YSi5 (#164) was studied in r2SCAN, where its formation energy equals -0.22 eV/atom.
Within HSE06 + SOC, hole transport in CaBi2B4O10 (#2) is found to have an absolute Seebeck coefficient S(T = 300 K) at doping level N = 1e+18 cm⁻³ of 698 uV/K, an absolute Seebeck coefficient S(T = 300 K) at doping level N = 1e+19 cm⁻³ of 500 uV/K, an absolute Seebeck coefficient S(T = 300 K) at doping level N = 1e+20 cm⁻³ of 302 uV/K and an absolute Seebeck coefficient S(T = 300 K) at doping level N = 1e+21 cm⁻³ of 105 uV/K.